We ran r2SCAN on CNb2Sb MAX phase and found that its cell volume V is 127.8 Å³ and its number of formula units Z is 2.
We ran SOGGA on tetragonal Cu2S4Si (space group I-42m, no. 121) and found that its unit cell volume is 248.6 Å³, its number of atoms in the cell is 14 and its volume per atom is 17.76 Å³.
When tetragonal Al3Cu2Ni (space group P4/mmm, no. 123) is calculated with r2SCAN, the unit cell volume is 74.82 Å³ and the number of atoms in the cell is 6.
We ran PBEsol on lepidocrocite (FeHO2) (space group Cmcm, no. 63) (remark: not the ground state; doubtful: the run may have ended in a false, metastable or unconverged electronic or spin state) and found that its cell volume (Z = 4) is 130.8 Å³.
When hexagonal GeSn3Y5 (space group P6_3/mcm, no. 193) is calculated with r2SCAN, the unit-cell volume is 481.5 Å³ and the number of formula units Z is 2.
When stannite CuGaSe4Zn2 is calculated with r2SCAN+rVV10, the conventional cell volume is 351.5 Å³ and the number of formula units Z is 2.
We ran SOGGA on tetragonal aluminium niobate (space group I4_1md, no. 109) and found that its unit cell volume (24 atoms) is 245.7 Å³.
When monoclinic Al2HfN2 (space group C2/m, no. 12) is calculated with HSE06+D3(BJ), the volume of the unit cell is 109.8 Å³ and the number of formula units Z is 2.
We ran PET-OMAD-S (machine-learned potential) on trigonal AgCu2Pd3 (space group P-3m1, no. 164) and found that its cell volume V is 83.50 Å³ and its number of atoms in the cell is 6.
When rhombohedral Ca3CoO6Sc (space group R-3c, no. 167) is calculated with r2SCAN, the conventional cell volume (hexagonal axes) is 759.7 Å³ and the number of formula units Z is 6.
When Ti2MoWS2Te6 (space group Cm) is calculated with r2SCAN+rVV10, the cell volume V is 592.0 Å³ and the number of atoms in the cell is 24.
When LaHfTaO6 (space group P312) is calculated with r2SCAN, the unit cell volume (Z = 1) is 128.8 Å³ and the volume per atom is 14.31 Å³.
We ran PBEsol on orthorhombic Ge2Y (space group Fddd, no. 70) and found that its conventional cell volume (24 atoms) is 507.0 Å³ and its volume per atom is 21.13 Å³.
We ran r2SCAN on TiO (space group P-62m) and found that its cell volume (6 atoms) is 61.56 Å³.
When trigonal GeO6TeZn (space group P312, no. 149) is calculated with r2SCAN, the cell volume V (Z = 4) is 381.2 Å³.
When triclinic C3H12N12O2 (space group P-1, no. 2) is calculated with r2SCAN+rVV10, the unit-cell volume (Z = 2) is 497.6 Å³ and the volume per atom is 8.580 Å³.
When tetragonal potassium azide (space group I4/mcm, no. 140) is calculated with BLYP, the volume of the conventional unit cell is 290.2 Å³, the number of formula units Z is 4 and the volume per atom is 18.14 Å³.
When rhombohedral MoSeTe (space group R3m, no. 160) is calculated with PBE+D3(BJ), the unit cell volume (hexagonal axes) is 196.9 Å³, the number of atoms in the cell is 9 and the volume per atom is 21.87 Å³.
When tetragonal Ge2PtZr (space group P4/nmm, no. 129) is calculated with vdW-DF3-opt1, the conventional cell volume is 136.8 Å³, the number of atoms in the cell is 8 and the volume per atom is 17.11 Å³.
When tetragonal CuIr2 (space group I4/mcm, no. 140) is calculated with PBE, the volume of the unit cell is 167.2 Å³ and the number of formula units Z is 4.
We ran PBEsol on tetragonal vanadium(V) oxide (space group I4/mmm, no. 139) and found that its cell volume is 212.3 Å³ and its number of formula units Z is 2.
When BaPbRu2O6 (space group P3m1) is calculated with PBEsol, the cell volume (10 atoms) is 143.9 Å³.
We ran r2SCAN on tetragonal BCu5Se4 (space group I-42m, no. 121) and found that its unit cell volume (Z = 2) is 330.6 Å³.
When cubic Ir2O7P2 (space group Fd-3m, no. 227) is calculated with MACE-MPA-0 (machine-learned potential), the volume of the unit cell is 946.5 Å³ and the number of atoms in the cell is 88.